| crystal | space group | functional | Cv(50 K) [J/(mol K)] | Cv(100 K) [J/(mol K)] | Cv(200 K) [J/(mol K)] | Cv(298 K) [J/(mol K)] | Cv(600 K) [J/(mol K)] | Cv(1000 K) [J/(mol K)] |
|---|---|---|---|---|---|---|---|---|
| MgTa2O6 | P321 | r²SCAN | 18.9 | 56.7 | 126.0 | 164.7 | 205.2 | 216.9 |
| SrVSeO6 | P-31c | r²SCAN | 26.1 | 64.8 | 126.9 | 164.7 | 206.1 | 216.9 |
| olivine-type CaMgGeO₄ | - | r²SCAN | 13.3 | 47.6 | 102.2 | 130.2 | 160.3 | 169.4 |
| BaGdFe₂O₅ | Pmma | r2SCAN+U | 38.7 | 91.8 | 157.5 | 187.2 | 213.3 | 220.5 |
| double perovskite Sr₂NdSbO₆ | - | r²SCAN | 43 | 101 | 170 | 204 | 236 | 244 |
| Ti4Ni2O | Fd-3m | r²SCAN | 21.0 | 76.3 | 133.0 | 153.3 | 168.7 | 172.2 |
| AgInS2 | Pna21 | r²SCAN | 37.6 | 62.0 | 85.2 | 92.4 | 98.0 | 99.2 |
| NaLi₂Sb | Fm3̄m | r²SCAN | 26.0 | 54.4 | 82.0 | 90.8 | 97.6 | 98.8 |
| Ba₂Sc₂O₅ | P4/mmm | r²SCAN | 42.3 | 94.5 | 159.3 | 187.2 | 213.3 | 220.5 |
| La₂ScTaO₇ | Imma | r²SCAN | 41 | 99 | 180 | 220 | 257 | 268 |
| cesium hexachloroselenate (Cs₂SeCl₆) | Fm3̄m | r2SCAN+rVV10 | 97.2 | 162.9 | 204.3 | 214.2 | 222.3 | 223.2 |
| tavorite-type vanadium fluorophosphate (V(PO4)F) | - | r2SCAN+U | 12.6 | 41.3 | 87.5 | 115.5 | 152.6 | 165.2 |